1. K3Au3Sb2 (potassium gold antimonide) in R-3m, No. 166, K self-interstitial (K_i), at the defect's most favorable μ limit: r2SCAN+rVV10 with HSE06 band edges charge-state +1 formation energy (EF at the VB maximum) 0.11 eV, charge-state 0 formation energy (EF at the VB maximum) 1.49 eV
2. Li3LaBi2Te2O12 in I41/acd: HSE06 theoretical minimum direct band gap 4.25 eV
3. ordered Cs0.4Rb0.6H in C2/m, No. 12: r2SCAN+rVV10 avg. Bader charge (Cs) 0.76 e, avg. Bader charge (Rb) 0.77 e, avg. Bader charge (H) -0.76 e
4. SrPt3Al2 intermetallic in P6/mmm, No. 191: r2SCAN shortest Pt–Al bond length 2.55 Å, shortest Sr–Al bond length 3.29 Å
5. ZrTe3 in P21/m: r2SCAN with spin–orbit coupling (remark: The undoped crystal's own electrons and holes change the coefficient by 10 μV/K or more up to 10²¹ per cm³ at 300 K, up to 10²¹ at 600 K and up to 10²¹ at 900 K, and the second set's often at heavier doping and lower temperature too. Those values, of which some even have their sign reversed, hang on the overlap, and on giving electrons and holes the same relaxation time. r2SCAN can close a real gap. HSE06 gives these bands no gap) undoped Seebeck coefficient at room temperature in the density-of-states scattering model -35 μV/K, undoped Seebeck coefficient at 600 K in the density-of-states scattering model -54 μV/K, undoped Seebeck coefficient at 900 K in the density-of-states scattering model -67 μV/K
6. Ag4CdSi2S7 in Cc, No. 9: r2SCAN (remark: signs depend on the cell's orientation) r23 0.60 pm/V, r31 -0.58 pm/V, r11 -0.58 pm/V, r53 -0.50 pm/V
7. Ti5MoAl2C4 (titanium molybdenum aluminum carbide) in P-3m1, No. 164: MACE-MPA-0 (machine-learned potential) enthalpy of formation -0.70 eV per atom
8. LiCu2SbS4 in I-4, No. 82: r2SCAN+rVV10 shear modulus 25 GPa, Young's modulus (Y) 66 GPa
9. HfTi2Pt4Sb4 (hafnium titanium platinum antimonide) in I-42m, No. 121: r2SCAN with spin–orbit coupling spin-orbit splitting energy Δ0 of the valence band 0.48 eV, spin-orbit-induced spin splitting in the valence band 12 meV, VB spin-splitting coefficient α 0.22 eV Å, conduction band spin-splitting energy 0.00 meV, spin-splitting strength α in the conduction band 0.05 eV Å
10. Ga3VO6 (gallium vanadium oxide) in Ia-3, No. 206: r2SCAN+U largest local moment 1.55 Bohr magnetons, μ_0M_s 0.00 T, ferromagnetic stabilization energy relative to the lowest competing magnetic order -4 meV per magnetic atom
11. TaRhPb intermetallic in F-43m, No. 216: MS-PBEl me* 0.28 m0
12. Mg2HgCdS4 (magnesium mercury cadmium sulfide) in I-42m, No. 121: r2SCAN mean Mg Bader volume 6.4 Å3, mean Hg Bader volume 25.3 Å3, mean Cd Bader volume 20.5 Å3, mean S Bader volume 33.6 Å3